Calculations on Tl2AgU2S6 [#12] with r2SCAN+rVV10 yield a ΔEf of -1.1 eV atom⁻¹. Calculations on Mg2Zr3NiIr2Al [#38] with DFT (r2SCAN) yield a ΔEf of -0.6 eV atom⁻¹. With SCAN, we obtain for ordered Hg0.5Cd0.5Se [#160] (remark: doubtful: it includes the strain energy of another functional's geometry) a ΔEf of -0.4 eV atom⁻¹. With PET-OMat-S (machine-learned potential), we obtain for CoPt2Si6 [P-3m1] a ΔEf of -0.4 eV atom⁻¹. Calculations on TlPa2S5 [I4/mcm] with r2SCAN+rVV10 yield a ΔEf of -1.6 eV atom⁻¹. Calculations on SrSnSb2O8 [C2/m] with DFT (r2SCAN) yield a ΔEf of -1.8 eV atom⁻¹. Calculations on Li2Tl2IrO6 [#12] with DFT (r2SCAN) yield a ΔEf of -1.2 eV atom⁻¹. Calculations on SmNi2Ge2 [I4/mmm] with DFT (r2SCAN) yield a ΔEf of -0.7 eV atom⁻¹.